DFT results

SmSCl (space group Pmmn, orthorhombic) by vdW-DF-cx -> volume of the conventional unit cell (6 atoms) 164.6 Å³
TiLa3O6 (space group Pm, monoclinic) by MACE-MPA-0 (machine-learned potential) -> volume of the conventional unit cell 154.1 Å³, number of atoms in the cell 10
ScO (space group Pm-3m, cubic) by r2SCAN meta-GGA -> volume of the conventional unit cell (6 atoms) 80.10 Å³
Pd2SrSiAs (space group I4mm, tetragonal) by r2SCAN meta-GGA -> volume of the conventional unit cell 190.1 Å³, number of formula units Z 2
Fe4TaSc (space group P-3m1, trigonal) by DFT (PBE) -> volume of the conventional unit cell 163.2 Å³, number of formula units Z 2, volume per atom 13.60 Å³
PbGeO4 (space group P21/c, monoclinic) by r2SCAN meta-GGA -> volume of the conventional unit cell (12 atoms) 127.4 Å³
CrV7 (space group I4/mmm, tetragonal) by PET-MAD-S 1.6 (machine-learned potential) -> volume of the conventional unit cell 210.1 Å³, number of atoms in the cell 16
Al2BaSi2 (space group I4/mmm, tetragonal) by DFT (PBEsol) -> volume of the conventional unit cell 213.0 Å³, number of atoms in the cell 10
wurtzite AlN (space group P63mc) by PET-OMat-S (machine-learned potential) -> volume of the conventional unit cell (4 atoms) 42.54 Å³, volume per atom 10.63 Å³
CaTlO6Br (space group P312) by DFT-LDA -> volume of the conventional unit cell 118.8 Å³, number of formula units Z 1, volume per atom 13.19 Å³
Pb3AlPd2 (space group Fmm2, orthorhombic) by DFT (PBEsol) -> volume of the conventional unit cell 509.2 Å³, number of atoms in the cell 24, volume per atom 21.22 Å³
ordered In0.2Ga0.4Al0.4As (space group Imm2, orthorhombic) by DFT (PBEsol) -> volume of the conventional unit cell 475.5 Å³, number of atoms in the cell 20
beta-GaSe (space group P63/mmc, hexagonal) by optB88-vdW -> volume of the conventional unit cell (8 atoms) 204.1 Å³
Sc2Y3BN6 (space group P2/m, monoclinic) by DFT (PBEsol) -> volume of the conventional unit cell (12 atoms) 148.4 Å³, volume per atom 12.36 Å³
CdPb4S3Se2 (space group I4mm, tetragonal) by HSE06 hybrid DFT -> volume of the conventional unit cell 533.3 Å³, number of atoms in the cell 20
GaSc2N3 (space group P4/mmm, tetragonal) by r2SCAN meta-GGA -> volume of the conventional unit cell 129.8 Å³, number of formula units Z 2
Ra4Pb3Sn (space group Pmm2) by r2SCAN meta-GGA -> volume of the conventional unit cell (8 atoms) 357.4 Å³
La2BCl (space group R-3m, rhombohedral) by LAK -> volume of the conventional unit cell (hexagonal axes) 324.9 Å³, number of formula units Z 3
cubic TiF3 by PET-OMat-S (machine-learned potential) -> volume of the conventional unit cell 61.73 Å³, number of formula units Z 1
BaCN2 (space group I4/mcm, tetragonal) by r²SCAN+rVV10 -> volume of the conventional unit cell (Z = 4) 256.8 Å³
Sn4Ag3Pt (space group P2/m, monoclinic) by DFT (PBEsol) -> volume of the conventional unit cell (8 atoms) 173.8 Å³
Ge2O6Te (space group P31m, trigonal) by r2SCAN meta-GGA -> volume of the conventional unit cell (Z = 1) 99.99 Å³
GdO2 (space group C2/m) by HSE06 hybrid DFT -> volume of the conventional unit cell 161.7 Å³, number of formula units Z 4
Sn2TiMnY (space group I-4m2, tetragonal) by r2SCAN meta-GGA (remark: doubtful) -> volume of the conventional unit cell (Z = 2) 225.8 Å³